revTPSS run on CeS (Fm-3m) finished: net magnetic moment = 0.00 μB per formula unit
r²SCAN+rVV10 run on La3NTe (P63/mmc) finished: net magnetic moment = 0.00 μB per formula unit
r²SCAN+U run on Mo7Sm7O30 (#148) (remark: 4f moments left out; the magnetic order is undecided) finished: net magnetic moment = 3.00 μB per formula unit
PBEsol+SOC run on CuCo2Ru2 (#107) (remark: another spin order may be lower) finished: net magnetic moment = 0.76 μB per formula unit
r²SCAN run on LuTb (#187) (remark: 4f moments left out) finished: net magnetic moment = 1.17 μB per formula unit
r²SCAN run on Nb2C (#62) finished: net magnetic moment = 0.00 μB per formula unit
r²SCAN-L run on Al2PdIr2FeTi2 (#115) (remark: another spin order may be lower) finished: net magnetic moment = 0.65 μB per formula unit
HSE06 run on Co2YGeAs (#42) (remark: another spin order may be lower) finished: net magnetic moment = 1.88 μB per formula unit
PBEsol run on VZrN2 (#123) (remark: doubtful; another spin order may be lower) finished: net magnetic moment = 0.56 μB per formula unit
r²SCAN+rVV10 run on Al2SrSb2O7 (#155) finished: net magnetic moment = 0.00 μB per formula unit
HSE06 run on MgMnAu3Sn (R3m) (remark: not the ground state) finished: net magnetic moment = 4.69 μB per formula unit
r²SCAN run on CaTlLiO3 (#44) finished: net magnetic moment = 0.00 μB per formula unit
r²SCAN run on Mn3Sc2Si (#194) finished: net magnetic moment = 2.80 μB per formula unit
r²SCAN run on rock-salt GdN finished: net magnetic moment = 7.0 μB per formula unit
r²SCAN run on PtCaGe (#62) finished: net magnetic moment = 0.00 μB per formula unit
r²SCAN+U+rVV10 run on PbTi2Si2O(PO4)6 (R-3) finished: net magnetic moment = 0.00 μB per formula unit
r²SCAN run on VYBa2O6 (#225) finished: net magnetic moment = 0.00 μB per formula unit
r²SCAN run on NiGeO3 (#148) finished: net magnetic moment = 0.00 μB per formula unit
r²SCAN run on Sc2Co3Si (R-3m) finished: net magnetic moment = 2.63 μB per formula unit
r²SCAN+U+rVV10 run on MnCs3Cl6 (#139) finished: net magnetic moment = 0.00 μB per formula unit
r²SCAN run on β1-V2H finished: net magnetic moment = 0.00 μB per formula unit
r²SCAN run on guyanaite (CrO2H) (#58) finished: net magnetic moment = 0.00 μB per formula unit
PBEsol run on Hf2NbTiO8 (I-42m) (remark: another spin order may be lower) finished: net magnetic moment = 1.00 μB per formula unit
r²SCAN run on V8K2CsO17 (#8) (remark: another spin order may be lower) finished: net magnetic moment = 9.02 μB per formula unit